First-principles data

## Cu₂HfSTe₂ in C2/m
MS-B86bl results
calculated smallest direct gap: 0.596 eV

## CaZrO₃ (calcium zirconium trioxide) in I4/mcm, using the SrZrO₃ cell parameters
HSE06 results
calculated smallest direct gap: 5.337 eV

## Bi5SbWO12 in P1, +3% biaxial strain in the (010) plane
DD-PBE0 results
calculated smallest direct gap: 3.706 eV

## HgP₂ in P6₃/mmc, +3% (0001) biaxial strain
r2SCAN+D3(BJ) results
calculated smallest direct gap: 0.908 eV

## AsSeCl in P3m1
r2SCAN0 results
calculated smallest direct gap: 2.414 eV

## SrSbS₄ in P-1
HSE06 results
calculated smallest direct gap: 1.818 eV

## Ga₂AlInAs₃Sb in Cm, (100)-plane biaxial strain: +2%, cell clamped out of plane
GW (G0W0 from HSE06) results
calculated smallest direct gap: 0.845 eV

## LiIn₅S₄Se₄ in P-42m
HSE06 results
calculated smallest direct gap: 2.134 eV